Calculated properties

| Crystal | Space group | Theory | Result |
|---|---|---|---|
| BeAl2Te3Se | #1 | PET-OMAD-S (machine-learned potential) | conventional cell volume 185.8 Å³; number of formula units Z 1 |
| AlInGa2N3As | Cm | r2SCAN | conventional cell volume (Z = 2) 231.3 Å³ |
| vacancy-ordered double perovskite cesium chloroplatinate | - | LAK | conventional cell volume 1078 Å³; number of atoms in the cell 36 |
| Ni3S2 | R32 | PBEsol | conventional cell volume (hexagonal axes) 192.4 Å³; number of formula units Z 3 |
| ordered Mg0.75Cd0.25O | #221 | PBEsol | conventional cell volume 85.06 Å³; number of atoms in the cell 8 |
| NiCoAlO4 | #13 | r2SCAN+U | conventional cell volume 261.2 Å³; number of formula units Z 4 |
| Sr3Ga2SnSi | #44 | r2SCAN | conventional cell volume (Z = 2) 405.3 Å³; volume per atom 28.95 Å³ |
| magnesium metavanadate | #12 | PET-OMat-S (machine-learned potential) | conventional cell volume 250.0 Å³; number of formula units Z 2 |
| Cd3SbBr3 | #221 | r2SCAN | conventional cell volume 199.5 Å³; number of formula units Z 1 |
| Ca6Se3S2 | #12 | MACE-MPA-0+D3(BJ) (machine-learned potential) | conventional cell volume (Z = 2) 571.9 Å³ |
| Mn3As2 | C2/m | MACE-MPA-0 (machine-learned potential) | conventional cell volume (Z = 4) 290.6 Å³ |
| PdTi2O6 | #162 | r2SCAN+rVV10 | conventional cell volume 103.7 Å³; number of atoms in the cell 9 |